DFT results

formula  symmetry  method  result
Mo2NbW5  Cmmm  GGA-PBEsol  unit-cell volume 505.3 Å³; number of formula units Z 4
PNCl2  Cmc21  rev-vdW-DF2  unit-cell volume (16 atoms) 362.6 Å³; volume per atom 22.66 Å³
LiAgS  Cmme  GGA-PBEsol  unit-cell volume (12 atoms) 222.0 Å³
Mg2PtPd  Cmmm  GGA-PBEsol  unit-cell volume 123.1 Å³; number of formula units Z 2
Fe7Ti3O15  Cc  r²SCAN+U  unit-cell volume 1040 Å³; number of formula units Z 4
zincblende gallium bismide  -  TM  unit-cell volume 251.8 Å³; number of atoms in the cell 8; volume per atom 31.47 Å³
beta-KBiSe2  -  r²SCAN+rVV10  unit-cell volume (hexagonal axes, Z = 3) 359.8 Å³
ordered MgSnSi0.5Ge0.5O5  Cm  r²SCAN  unit-cell volume 366.5 Å³; number of atoms in the cell 32
ordered In0.25Ga0.5Al0.25Sb  P1  MACE-MPA-0 (machine-learned potential)  unit-cell volume (8 atoms) 250.6 Å³
Mo6C5  C2/m  SevenNet-0 (machine-learned potential)  unit-cell volume 249.5 Å³; number of atoms in the cell 22
zinc-blende TiC  F-43m  PET-OMAD-S (machine-learned potential)  unit-cell volume (Z = 4) 102.9 Å³; volume per atom 12.86 Å³
UO2I  Cmcm  r²SCAN+rVV10  unit-cell volume (16 atoms) 367.0 Å³; volume per atom 22.94 Å³